trigonal AsCCd2Cr4 [#164] | PBEsol (remark: not the ground state; doubtful) | conventional cell volume (8 atoms) 105.6 Å³
orthorhombic AlVZr [#38] | r²SCAN | conventional cell volume (24 atoms) 423.1 Å³ | volume per atom 17.63 Å³
alpha-MnS | PBEsol | conventional cell volume 120.3 Å³ | number of atoms in the cell 8 | volume per atom 15.04 Å³
triclinic Cl3GaIn2 [#2] | r2SCAN+rVV10 | conventional cell volume 322.7 Å³ | number of formula units Z 2 | volume per atom 26.89 Å³
thortveitite-type In2O7Si2 | LDA | conventional cell volume 256.2 Å³ | number of formula units Z 2
hexagonal AuGaLi [#194] | r²SCAN | conventional cell volume (Z = 2) 96.42 Å³
monoclinic Al3GaHg2Se4 [#8] | PBEsol | conventional cell volume 533.6 Å³ | number of formula units Z 2
orthorhombic GeNiPdSiSr [#28] | PBEsol | conventional cell volume (20 atoms) 349.0 Å³ | volume per atom 17.45 Å³
Pt6CdAg3 [Pm] | PET-MAD-S 1.6 (machine-learned potential) | conventional cell volume (10 atoms) 161.1 Å³
In3TeSeS2 [P-1] | r²SCAN | conventional cell volume 354.6 Å³ | number of formula units Z 2
tetragonal Cd4PbS3Te2 [#139] | r²SCAN | conventional cell volume 499.3 Å³ | number of atoms in the cell 20
tetragonal Ge4MoW [#123] | PBE | conventional cell volume 93.44 Å³ | number of atoms in the cell 6
trigonal CSeTa2Te [#156] | rev-vdW-DF2 | conventional cell volume 91.77 Å³ | number of formula units Z 1
Cs2Hg3Te4 [Ibam] | r2SCAN+rVV10 | conventional cell volume (36 atoms) 1379 Å³ | volume per atom 38.30 Å³
monoclinic S2Sb [#12] | HSE06+D3 | conventional cell volume (Z = 4) 312.4 Å³
MgY2Cu [Cmmm] | vdW-DF3-opt1 | conventional cell volume (8 atoms) 187.4 Å³
Fe2In3 [P-3m1] | r²SCAN | conventional cell volume 96.13 Å³ | number of atoms in the cell 5
tetragonal AsCaFe2P [#107] | LDA | conventional cell volume 144.2 Å³ | number of atoms in the cell 10
BaTaTe3 [P63/mmc] | PBEsol | conventional cell volume (10 atoms) 310.7 Å³
V2MoTe2Se4 [P3m1] | r2SCAN+rVV10 | conventional cell volume (Z = 1) 206.5 Å³
monoclinic Al3As2InSb2 [#5] | PBEsol | conventional cell volume 432.3 Å³ | number of atoms in the cell 16
tetragonal As2SnY [#123] | LDA | conventional cell volume (4 atoms) 93.45 Å³
monoclinic Mn2SSe [#12] | PET-OMat-S (machine-learned potential) | conventional cell volume 140.4 Å³ | number of formula units Z 2
tetragonal O2PbSn [#99] | rVV10 | conventional cell volume (Z = 1) 78.27 Å³
hexagonal AgMgZn [#187] | vdW-DF3-opt2 | conventional cell volume 51.95 Å³ | number of formula units Z 1
monoclinic BiInSb2Se6 [#8] | r2SCAN+D3(BJ) | conventional cell volume (Z = 2) 546.3 Å³
tetragonal AsMgRu [#129] | r2SCAN+SOC | conventional cell volume 101.9 Å³ | number of formula units Z 2 | volume per atom 16.99 Å³
trigonal SSeZn2 [#156] | PET-OMat-S+D3(BJ) (machine-learned potential) | conventional cell volume 84.20 Å³ | number of formula units Z 1
orthorhombic I4In3K [#65] | LDA | conventional cell volume (16 atoms) 606.6 Å³
L12 AlCu3 [#221] | r²SCAN | conventional cell volume 48.34 Å³ | number of formula units Z 1 | volume per atom 12.08 Å³
monoclinic La2O4 [#12] | PBEsol | conventional cell volume (12 atoms) 188.0 Å³
tetragonal CuNi2PtTi8 [#139] | PET-OMat-S (machine-learned potential) | conventional cell volume (24 atoms) 365.3 Å³